Calculated properties

SCAN run on PtCu3Al6 [P3m1] (remark: doubtful: it includes the strain energy of another functional's geometry) finished: ΔHf = -0.5 eV/atom
r2SCAN run on hexagonal Pt₃TeO₈ [#186] finished: electronic band gap at the r2SCAN level without SOC = 0.40 eV
LDA run on tetragonal Ru₂Rh₃CoAl₆ [#139] (remark: doubtful) finished: electronic density of states near the Fermi level (within about 0.4 eV) = 0.308 states/eV per atom
r²SCAN+rVV10 run on tetragonal BaAu₂Se₂ [#141] finished: me* (DOS) = 0.72 m0, effective density of states for electrons at T = 300 K = 1.5e+19 per cm³, energy separation to the next conduction band = 0.00 eV, effective hole mass = 0.70 m0, mh* (DOS) = 1.2 m0, effective density of states for holes at T = 300 K = 3.5e+19 per cm³
r2SCAN run on tetragonal Al₂CS [#122] (remark: signs depend on the cell's orientation) finished: second harmonic generation (SHG) coefficient d14 = -8.86 pm/V
r2SCAN run on LiSiSe2 [P-1] finished: average QTAIM atomic volume of Li = 4.1 Å³, average QTAIM atomic volume of Si = 10.8 Å³, average QTAIM atomic volume of Se = 37.9 Å³
r2SCAN run on orthorhombic Na₄PbF₆ [#63] finished: computed bandgap = 5.3 eV
r2SCAN run on tetragonal PtCu₂Au [#123] finished: volume = 14 Å^3/atom
HSE06 run on cubic AgSc₅Se₈ [#216] finished: computed bandgap = 2.1 eV
HSE06 + spin-orbit coupling run on Al0.1875Ga0.8125As0.6875P0.3125/In0.0625Al0.0625Ga0.875As on Al0.6875Ga0.3125As(001) finished: CBO (second layer relative to the first layer) = -0.327 eV, VBO (first layer relative to the second layer) = -0.169 eV, computed energy gap of the first layer = 1.75 eV, computed energy gap of the second layer = 1.25 eV
MACE-MPA-0 (machine-learned potential) run on tetragonal Mg₆In₂O [#123] finished: lowest Γ-point phonon frequency excluding acoustic modes (imaginary reported as negative) = 73.40 1/cm
r²SCAN+rVV10 run on monoclinic lithium ammonium monofluorophosphate (NH₄LiPO₃F) [#14] finished: N-site Vzz = -0.54 ×10²¹ V/m², N quadrupolar asymmetry parameter ηQ = 0.90, magnitude of the N quadrupole coupling constant = 0.266 MHz, highest NQR transition frequency for N = 0.260 MHz, F-site Vzz = 16.3 ×10²¹ V/m², F quadrupolar asymmetry parameter ηQ = 0.02
r²SCAN with HSE06 band edges run on monoclinic SrTaF₇ [#11], Er substitutional on Sr, in the growth that favours it most (remark: further charges may be stable) finished: formation energy in the +1 charge state with the Fermi level at the valence band maximum = -5.27 eV, formation energy in the 0 charge state with the Fermi level at the valence band maximum = 0.75 eV
r2SCAN run on W [Pm-3n] finished: density = 18.92 g/cm^3, energy relative to the most stable decomposition products = 111 meV/atom, cohesive energy of the solid = 7.86 eV/atom, density of states at the Fermi energy = 0.30 per eV per atom; vs lab value: density = 19 g/cm³ (β-W (A15), X-ray density from lattice constant); W (Im-3m): cohesive energy = 8.8 eV per atom (sublimation energy)
HSE06 run on tetragonal Mn₅Fe₃N₂ [#139] finished: electronic density of states near the Fermi level (within about 0.4 eV) = 0.202 states/eV per atom, near-EF spin polarization = -48.38 %, largest atomic spin magnetic moment = 3.526 μB, mixing enthalpy with respect to Pm3̄m Mn₄N and Pm3̄m Fe₄N = -104.2 meV/atom
r2SCAN run on ZrPd14Ag [P4/mmm] finished: Bader partial charge averaged over Zr sites = 1.83 e, Bader partial charge averaged over Pd sites = -0.14 e, Bader partial charge averaged over Ag sites = 0.16 e
LDA run on rhombohedral Ta₂InC [#160], on the lattice of Hf2InC finished: electronic density of states near the Fermi level (within about 0.2 eV) = 0.427 states/eV per atom, mean Fermi velocity ⟨vF⟩ = 4.560 10⁵ m/s
PBEsol run on NaScSi₂O₆ pyroxene finished: bulk modulus B0 = 104 GPa
r²SCAN and r²SCAN+rVV10 run on Tl3VSe4 [I-43m] (remark: signs depend on the cell's orientation) finished: linear electrooptic coefficient r41 (ionic term) = -0.28 pm/V
r2SCAN run on Ag3(PO4)2 [P-1] finished: maximum sphere-projected spin moment = 0.35 μB
r2SCAN run on orthorhombic Y₆Ru₅Pd [#71] finished: plasma frequency ωp = 5.23 eV, √⟨v_F²⟩ = 6.30 ×10⁵ m/s, bulk resistivity × electron mean free path = 11.8 ×10⁻¹⁶ Ω m², smallest principal plasma frequency = 4.81 eV, maximum plasma energy ħω_p = 5.71 eV, resistivity × MFP along the best axis = 9.85 ×10⁻¹⁶ Ω m²
r²SCAN+rVV10 with HSE06 band edges run on tetragonal Cu₆NbVTe₈ [#111], Mg substitutional on Cu, site 2f at 0.5 0 0.5 finished: ε(+/0) − Ev = 0.50 eV, Ec − ε(+/0) = 0.85 eV, ε(0/−) − Ev = 0.85 eV, Ec − ε(0/−) = 0.50 eV
r2SCAN run on orthorhombic Mg₂RuIrP₂ [#72], Ir-193 Moessbauer spectrometry finished: δIS (Ir, rel. to Ir metal) = -0.59 mm/s
r²SCAN+rVV10 run on tetragonal Sr₅Zr₂Ti₂NbN₁₀ [#75] finished: net magnetic moment μ = 0.0 μB/atom